Computed values

| compound | symmetry | system | theory | remark | result | measured |
|---|---|---|---|---|---|---|
| NiRa2Sb2 | #12 | - | r2SCAN+rVV10 | - | formation energy from the elements -0.8 eV atom⁻¹ | - |
| (110)-oriented CaC2-type C2Ce surface | - | 15.7 Å film | HSE06 hybrid DFT | - | workfunction 2.3 eV | C2Ce (I4/mmm): work function 2.49 eV |
| BaPd4Zn8 | I4/mmm | - | r2SCAN meta-GGA | - | energy width ΔE of the hyperbolic window 0.00 eV; average imaginary part of the interband relative permittivity (800–2500 nm) 39 | - |
| LiNiAsO4 | Pnma | - | HSE06 hybrid DFT | - | high-frequency dielectric constant ε∞ 3.28; index of refraction 1.81; birefringence δ 0.038; reflectance in the transparent region below the gap 0.083; electronic polarizability αe 7.62 Å³ per formula unit | - |
| amorphous Si0.65Al0.35O1.282N0.362 | - | - | r2SCAN+rVV10 | a learned potential made the glass | harmonic phonon specific heat at 500 K 0.982 J/(g K); harmonic phonon specific heat at 600 K 1.05 J/(g K) | - |
| GaInO4Zn | #10 | vacancy–N defect pair (V_{Zn}–N_{O}), an ordered alloy | HSE06 hybrid DFT | the host may rearrange around N_O–v_Zn(+5); N_O–v_Zn(+5) may not be converged; N_O–v_Zn(+3) can rearrange into a lower defect; the host may rearrange around N_O–v_Zn(+3); N_O–v_Zn can rearrange into a lower defect | transition level (5+/3+) above Ev 0.47 eV; transition level (5+/3+) below Ec 2.51 eV | - |
| La2ZnTiO6 | P21/c | La vacancy | r2SCAN with HSE06 band edges | further charges may be stable | number of unpaired electrons per defect of charge +2 1; number of unpaired electrons per defect of charge +1 0.00; number of unpaired electrons per defect of charge -3 0.00 | - |
| C6H6CuN8O4 | #14 | - | r2SCAN+rVV10 | - | saturation magnetization 0.047 T | - |
| AuCuIn2S4 | #42 | In monovacancy (V_{In}) | r2SCAN with HSE06 band edges | - | number of unpaired electrons per defect of charge 0 1; number of unpaired electrons per defect of charge -2 1; number of unpaired electrons per defect of charge -3 0.00 | - |
| BPdRh | #12 | - | r2SCAN meta-GGA | - | Rh 4d partial density of states at the Fermi level per eV per Rh atom 0.68; Pd 4d partial density of states at the Fermi level per eV per Pd atom 0.32; B 2p partial density of states at the Fermi level per eV per B atom 0.17 | - |
| Sr2Cu2AlGaN2 | P4mm | 1 + 1 superlattice | DFT (PBEsol) | - | atomic volume 17 Å3/atom | - |
| amorphous (ZnO)0.434(SnO2)0.361(Ga2O3)0.175(In2O3)0.03 | - | - | r2SCAN+rVV10 | a learned potential made the glass | Cahill-Pohl minimum thermal conductivity at room temperature 0.99 W/m-K; high-temperature limit of the Cahill-Pohl minimum thermal conductivity 1.1 W/m-K; longitudinal wave velocity 5.25 km s⁻¹; transverse speed of sound 2.70 km s⁻¹ | - |